When the magnesium tungsten molybdenum nitride MgW$_2$MoN$_6$ in R3m is calculated with DFT-PBEsol, the magnetic moment is 0.00 μB per formula unit. We ran AM05 on MnTiNbAu intermetallic in P4mm (remark: another spin order may be lower) and found that its magnetic moment per formula unit is 2.57 μB.